Computed values

Formula & Space group & System & Method & Remark & Result \\
\hline
Ba$_{4}$Ga$_{2}$Te$_{2}$S$_{5}$ & #127 & - & r2SCAN+rVV10 & - & field gradient Vzz (Ga) 3.43 ×10²¹ V/m²; field gradient's asymmetry (Ga) 0.01; quadrupole coupling size (Ga) 14.2 MHz; highest NQR line (Ga) 7.09 MHz; field gradient Vzz (Te) -29.3 ×10²¹ V/m²; field gradient's asymmetry (Te) 0.58 \\
YMg$_{11}$Ni & #12 & - & r2SCAN & - & electrons outside the atoms per formula unit 3.99 \\
USbSe$_{4}$ & #12 & - & r2SCAN+rVV10 & - & electron mass within layers 5.0 m_e; electron density of states mass 6.1 m_e; effective density of conduction states at 300 K 3.8e+20 per cm³; distance to the next conduction band of its spin 0.06 eV; hole mass 0.73 m_e; hole mass within layers 0.59 m_e \\
CuRuI$_{6}$ & #12 & - & r2SCAN+U+rVV10 & - & states at Fermi level with spin-orbit coupling 0.83 per eV per atom \\
Bi3SbO7 & P-1 & interstitial Bi, in the growth that favours it most & r2SCAN with HSE06 band edges & - & formation energy with Fermi level at valence band top (charge +3) -3.10 eV; formation energy with Fermi level at valence band top (charge +1) 1.66 eV \\
amorphous hafnium zirconium oxynitride (Zr/(Hf+Zr) = 0.06, N/(N+O) = 0.45) & - & - & r2SCAN & a learned potential made the glass & static dielectric constant 25.205 \\
Ca$_{2}$ZnP$_{2}$ & #14 & - & r2SCAN shifted to the HSE06 gap & - & refractive index at 589 nm (at 28° from c) 3.31; refractive index at 589 nm (at 32° from a) 3.36; refractive index at 589 nm (along b) 3.41 \\
YNiAl$_{3}$ & #62 & - & r2SCAN & - & plasma energy (a) 2.9 eV; plasma energy (b) 5.1 eV; plasma energy (c) 2.4 eV \\
CaIn$_{2}$F$_{8}$ & #12 & indium-on-calcium antisite ($\mathrm{In_{Ca}}$) & r2SCAN with HSE06 band edges & - & zero phonon line (hole capture at charge 0) 6.04 eV; relaxation energy (hole capture at charge 0) 1.22 eV; mean phonon energy (hole capture at charge 0) 55 meV; lower bound on the Huang Rhys factor (hole capture at charge 0) 22.4; classical barrier to nonradiative capture (hole capture at charge 0) 4.75 eV; emission peak if radiative (hole capture at charge 0) 4.82 eV \\
I-4 ZnIn2Se4(100) on F-43m GaAs(110) & - & - & r2SCAN+rVV10 with HSE06 band edges & - & valence offset (film less substrate) -0.657 eV; conduction offset (film less substrate) -0.146 eV \\
Ba$_{3}$Hf$_{2}$O$_{7}$ & #139 & n-type carriers & r2SCAN+SOC & - & Seebeck coefficient at 900 K (doping 1e+18 per cm³) -708 μV/K; Seebeck coefficient at 900 K (doping 1e+19 per cm³) -510 μV/K; Seebeck coefficient at 900 K (doping 1e+20 per cm³) -315 μV/K; Seebeck coefficient at 900 K (doping 1e+21 per cm³) -132 μV/K \\
Pt4Ag2InGa & P4/mmm & - & BEEF-vdW & - & energy of formation -0.30 eV/atom \\
Rb4AuInSn3 & Cc & - & HSE06 & - & calculated band gap 0.84 eV \\
Hf2Ti3ZnB8 & R-3m, no. 166 & - & PBEsol & - & shear modulus 172 GPa; Young's modulus 402 GPa \\
Y$_{2}$Mo$_{4}$O$_{15}$ & #14 & - & MS2 & - & energy of formation -2.45 eV/atom \\
MgPdF$_{6}$ & #148 & - & r2SCAN & - & electron mass (in the ab plane) 11 m_e; electron mass (along c) 5.1 m_e \\
ScTaRu2 & P4/mmm & - & r2SCAN & - & states at the Fermi level 0.18 per eV per atom \\
BaZnOTe & #156 & - & r2SCAN+rVV10 & - & mean Bader charge (Ba) 1.51 e; mean Bader charge (Zn) 0.75 e; mean Bader charge (O) -1.38 e; mean Bader charge (Te) -0.89 e \\
Tb$_{3}$Tm & #139 & - & r2SCAN & - & volume 31.6 Å³/atom \\
LaAgSn2Se4 & P2/m & - & r2SCAN+rVV10 & - & hole mass (along b) 0.28 m_e; hole mass (at 16° from the normal to the ab plane) 0.30 m_e; hole mass (at 16° from a) 0.68 m_e \\
ReMn$_{2}$B(113) surface & #63 & - & r2SCAN & - & surface energy 2.96 J/m2 \\
Sr9Ni7O21 & R-3c & at 300 K & r2SCAN+U & - & lattice thermal conductivity within one 100 nm grain (a) 1.1 W/(m K); lattice thermal conductivity within one 100 nm grain (b) 1.1 W/(m K); lattice thermal conductivity within one 100 nm grain (c) 1.6 W/(m K) \\
La5SbTe4 & I4/mmm & - & r2SCAN+rVV10 & - & plasma frequency 4.29 eV; rms Fermi velocity 6.45 ×10⁵ m/s; resistivity times mean free path 17.8 ×10⁻¹⁶ Ω m²; lowest plasma frequency 3.96 eV; highest plasma frequency 4.44 eV; resistivity times mean free path along best axis 16.5 ×10⁻¹⁶ Ω m² \\
Sr3Pd4In2 & C2/m & - & r2SCAN & - & mean Bader charge (Sr) 1.35 e; mean Bader charge (Pd) -1.01 e; mean Bader charge (In) -0.02 e \\
W$_{6}$CoPtNi$_{4}$ & #38 & - & PBEsol+DMFT & - & calculated band gap 0.00 eV \\
Hf2MoO7 & P-1 & - & r2SCAN+rVV10 & - & density 7.96 g/cm³; energy above competing phases 117 meV/atom; cohesive energy 6.97 eV/atom \\
Rh2Pt9Au & P4/mmm & - & r2SCAN+SOC & - & magnetic hardness parameter 3.15; bound on the energy product 27 kJ/m³; spin magnetisation 0.37 T \\
Zr$_{3}$Co$_{6}$Al$_{2}$In & #71 & - & r2SCAN & - & energy of formation -0.42 eV/atom \\
δ-GaSe & P63mc & F on Se's site, site 2a at 0 0 0.36 & r2SCAN+rVV10 with HSE06 band edges & - & zero phonon line (electron capture at charge 0) 1.01 eV; relaxation energy (electron capture at charge 0) 0.64 eV; mean phonon energy (electron capture at charge 0) 11 meV; lower bound on the Huang Rhys factor (electron capture at charge 0) 56.8; classical barrier to nonradiative capture (electron capture at charge 0) 0.05 eV \\
InNbO4 & P2/c & - & PET-MAD-S 1.6 (machine-learned potential) & - & lowest optical phonon at the zone centre (negative if imaginary) 115.6 cm⁻¹ \\
Al$_{5}$N$_{2}$As$_{2}$Sb & #160 & on the lattice of Ga5N2As2Sb & PBEsol & - & calculated band gap 0.00 eV \\
LaBiCu2O2S2 & P4mm & - & r2SCAN & - & highest phonon frequency 532 cm-1; highest longitudinal phonon frequency at gamma 532 cm-1; mean phonon frequency 199 cm-1; Debye temperature of the mean phonon frequency 382 K; widest phonon gap 0 cm-1; zero point energy 37.0 meV/atom \\